Calculations on the (100) surface of UCoP2 [P4/nmm] (3.7 Å film) with PBEsol+SOC yield a N(E) within ~0.2 eV of E_F of 1.705 states/eV per atom, a largest atomic spin magnetic moment of 1.387 Bohr magnetons and a maximum absolute m_orb over all atomic sites of 1.708 Bohr magnetons. Calculations on SnScBa₂Se₅ [Cmc2₁] with r²SCAN+rVV10 yield a principal EFG component V_zz at the Sc site of 1.67 ×10²¹ V/m², an asymmetry parameter η of the Sc EFG tensor of 0.65, an absolute value of eQV_zz/h at the scandium nucleus of 8.90 MHz, a highest Sc NQR frequency of 1.82 MHz, a principal EFG component V_zz at the Sn site of -10.3 ×10²¹ V/m² and an asymmetry parameter η of the Sn EFG tensor of 0.88. With r²SCAN, we obtain for In₂Sr₃Ba [Pmc2₁] an E_form of -0.42 eV per atom. Calculations on cubic SrZrO₃(100) grown on ZnGa₂O₄(100) with r²SCAN+rVV10 with HSE06 band edges yield a valence band offset of the film with respect to the substrate of 1.64 eV and a conduction band offset of the film with respect to the substrate of 2.07 eV.